DFT results

Task: estimate the r2SCAN result for rhombohedral La₂YGaO₆ (R3̄).
Answer: unit cell volume (hexagonal axes, 30 atoms) 406.5 Å³ and volume per atom 13.55 Å³

Q: What does r2SCAN+rVV10 give for tetragonal CoPdSi (P4/nmm)?
A: The unit cell volume is 74.50 Å³ and the number of formula units Z is 2.

Task: estimate the r2SCAN result for orthorhombic CuHg₂S₂I (Cmc2₁).
Answer: unit cell volume 634.6 Å³ and number of formula units Z 4

Q: What does PET-OMat-S (machine-learned potential) give for c-zirconium(IV) nitride (I4̄3d)?
A: The unit cell volume is 312.4 Å³, the number of atoms in the cell is 28 and the volume per atom is 11.16 Å³.

Task: estimate the r2SCAN result for tetragonal TcBe₁₆Sn₁₅As₃₂ (P4̄).
Answer: unit cell volume 1412 Å³ and number of formula units Z 1

Q: What does PET-MAD-S 1.6 (machine-learned potential) give for monoclinic ordered TiSi₀.₇₅Ge₀.₂₅ (P2/m)?
A: The unit cell volume is 118.8 Å³ and the number of atoms in the cell is 8.

Task: estimate the vdW-DF2 result for rhombohedral TaW₃Mo₃Al (R3).
Answer: unit cell volume (hexagonal axes) 411.1 Å³ and number of formula units Z 3

Q: What does r2SCAN give for CaAgSF (P4/nmm)?
A: The unit cell volume is 136.9 Å³, the number of formula units Z is 2 and the volume per atom is 17.11 Å³.

Task: estimate the B3LYP result for Cs2AgF4 (Cmce).
Answer: unit cell volume 641.5 Å³ and number of atoms in the cell 28

Q: What does r2SCAN give for orthorhombic Ca₃Zn₂Sn (Cmmm)?
A: The unit cell volume (12 atoms) is 309.1 Å³.

Q: What does PBE+D3(BJ) give for rhombohedral BiAs₃Se₂Te₄ (R3m)?
A: The unit cell volume (hexagonal axes) is 801.6 Å³, the number of formula units Z is 3 and the volume per atom is 26.72 Å³.

Task: estimate the r2SCAN result for BaB2C4 (Amm2).
Answer: unit cell volume 187.7 Å³ and number of formula units Z 2

Q: What does r2SCAN give for Ta₂GaC MAX phase (P6₃/mmc)?
A: The unit cell volume is 113.3 Å³ and the number of atoms in the cell is 8.

Q: What does MACE-MPA-0 (machine-learned potential) give for orthorhombic PtPd₃Ni₂Si₃ (Amm2)?
A: The unit cell volume (Z = 2) is 241.3 Å³.

Q: What does CHGNet 0.3.0 (machine-learned potential) give for antifluorite lithium selenide?
A: The unit cell volume is 215.8 Å³ and the number of formula units Z is 4.

Task: estimate the HSE06 result for Zr10MoW (P-1).
Answer: unit cell volume 263.4 Å³ and number of formula units Z 1